Computed values

Zr6As2O (C2/m), (001) surface, sites: 1 by RPA, on RPBE's structures -> adsorption energy of H in the RPA -1.31 eV